{"formula": "monoclinic InAl₅P₂Bi₄", "sg": "No. 8", "xc": "DFT (PBEsol)", "average volume per atom [Å^3/atom]": 28.5}
{"formula": "triclinic Ge₄Se₃S", "sg": "No. 2", "case": "zirconium substitutional on germanium, 2i site at (0.24, 0.62, 0.62), under the growth conditions most favorable for the defect", "xc": "r²SCAN+rVV10 with HSE06 band edges", "remark": "further charges may be stable", "E_form at the VBM (q = +2) [eV]": 1.10, "E_form at the VBM (q = +1) [eV]": 1.65}
{"formula": "Y6InP2S3", "sg": "C2/m", "xc": "r2SCAN meta-GGA", "ε′(633 nm)": 0.98, "imaginary permittivity ε″ at 633 nm": 7.4}
{"formula": "orthorhombic La₄Ni₃O₁₀", "sg": "No. 64", "xc": "r²SCAN+U", "mean net atomic charge of La from Bader analysis [e]": 2.13, "mean net atomic charge of Ni from Bader analysis [e]": 1.39, "mean net atomic charge of O from Bader analysis [e]": -1.27}
{"formula": "rhombohedral Th₂Zn₁₇", "sg": "No. 166", "xc": "r2SCAN meta-GGA", "mean net atomic charge of Th from Bader analysis [e]": 1.59, "mean net atomic charge of Zn from Bader analysis [e]": -0.19}
{"formula": "tetragonal ZrNi₂Si₂", "sg": "No. 139", "xc": "PBEsol+DMFT", "largest screened d-shell local moment in the paramagnetic phase [μ_B]": 0.057, "largest instantaneous d-electron local moment [μ_B]": 0.966, "quasiparticle mass renormalization": 1.141}
{"formula": "Cr(N2H5)2(SO4)2", "sg": "P-1", "xc": "r²SCAN+rVV10 shifted to the HSE06 gap", "static refractive index n(0)": 1.60, "high-frequency dielectric constant ε∞": 2.56, "real part of the complex refractive index at 589 nm": 1.61, "Δn (long-wavelength limit)": 0.020, "Δn(589 nm)": 0.021, "Vd": 83}
{"formula": "tetragonal Fr₄Pa₃O₁₀", "sg": "No. 139", "xc": "r2SCAN meta-GGA", "mean Bader atomic volume of francium [Å³]": 34.2, "mean Bader atomic volume of protactinium [Å³]": 15.8, "mean Bader atomic volume of oxygen [Å³]": 14.9}
{"formula": "monoclinic Ca₄Fe₉O₁₇", "sg": "No. 5", "case": "(110) facet, 2 O termination above Fe, FeO₃, Ca, 2 Fe and O and, on the other side, 2 O termination above Fe", "xc": "r2SCAN meta-GGA", "surface energy γ̄ (mean of top and bottom surfaces) [J/m2]": 1.16, "mean direction-averaged surface stress (tensile positive) [N/m]": 0.6}
{"formula": "cubic LiGdPdSn", "sg": "No. 216", "xc": "r2SCAN meta-GGA", "max. atomic-sphere spin moment ms [μ_B]": 7.10}
{"formula": "Cs3Mo2O8H", "sg": "C2/m", "xc": "r2SCAN meta-GGA", "E_above_hull [meV/atom]": 11, "crystal binding energy relative to isolated atoms [eV/atom]": 4.87, "theoretical density [g/cm^3]": 4.14}
{"formula": "rhombohedral Sc₄PdCu₂Zn", "sg": "No. 166", "xc": "r2SCAN meta-GGA", "N_3d(EF) of Sc in states/(eV·Sc atom)": 0.73, "N_4d(EF) of Pd in states/(eV·Pd atom)": 0.14, "N_3d(EF) of Cu in states/(eV·Cu atom)": 0.095, "N_3d(EF) of Zn in states/(eV·Zn atom)": 0.015}
{"formula": "monoclinic Cr₂Ti₂O₇", "sg": "No. 7", "xc": "r²SCAN+U", "lowest antisite pair formation energy [eV]": -0.06}
{"formula": "rhombohedral Y₂IrZn₁₆", "sg": "No. 160", "xc": "r2SCAN meta-GGA", "plasma frequency ωp [eV]": 3.17, "√⟨v_F²⟩ [×10⁵ m/s]": 3.77, "resistivity–mean free path product (ρλ) [×10⁻¹⁶ Ω m²]": 21.1, "minimum plasma energy ħω_p [eV]": 2.98, "plasma frequency along the direction where it is highest [eV]": 3.52, "resistivity scaling figure of merit ρλ for the best axis [×10⁻¹⁶ Ω m²]": 18.0}
{"formula": "Ti2Nb6Ru", "sg": "C2/m", "xc": "r2SCAN meta-GGA", "N_3d(EF) of Ti in states/(eV·Ti atom)": 1.25, "N_4d(EF) of Nb in states/(eV·Nb atom)": 0.96, "N_4d(EF) of Ru in states/(eV·Ru atom)": 0.38}
{"formula": "tetragonal TiAg₄", "sg": "No. 87", "case": "(100) facet, thickness t = 16.1 Å", "xc": "HSE06 hybrid DFT", "calculated bandgap energy [eV]": 0.00}